Calculated properties

HoVB$_{4}$ (space group Pbam) by r2SCAN → bare conduction-electron plasma energy E$_{p}$ 1.90 eV, minimum principal-axis bare plasma energy ħω_p,min 1.47 eV, lowest bulk plasmon energy 20.44 eV, total solar absorptance of an opaque surface 50 %, T$_{lum}$ (film thickness 10 nm) 26 %, spectral width of the hyperbolic regime 0.00 eV
La$_{6}$As$_{3}$P$_{2}$Te (space group C2/m) by r²SCAN+rVV10 → bare conduction-electron plasma energy E$_{p}$ 2.77 eV, minimum principal-axis bare plasma energy ħω_p,min 2.64 eV, lowest bulk plasmon energy 0.85 eV, optical transparency window width ΔE above the plasmon 0.39 eV, total solar absorptance of an opaque surface 67 %, T$_{lum}$ (film thickness 10 nm) 47 %
Ca$_{3}$Ag$_{11}$ (space group Immm) by r2SCAN → bare conduction-electron plasma energy E$_{p}$ 5.10 eV, minimum principal-axis bare plasma energy ħω_p,min 4.95 eV, lowest bulk plasmon energy 7.88 eV, localized surface plasmon resonance quality factor −ε$_{1}$/ε$_{2}$ at 633 nm 2.0, total solar absorptance of an opaque surface 20 %, T$_{lum}$ (film thickness 10 nm) 45 %
Ta$_{2}$NbW (space group Fm$\bar{3}$m) by r2SCAN → bare conduction-electron plasma energy E$_{p}$ 8.36 eV, lowest bulk plasmon energy 23.22 eV, localized surface plasmon resonance quality factor −ε$_{1}$/ε$_{2}$ at 633 nm 0.15, total solar absorptance of an opaque surface 34 %, T$_{lum}$ (film thickness 10 nm) 29 %, average interband ε₂ between 800 and 2500 nm 11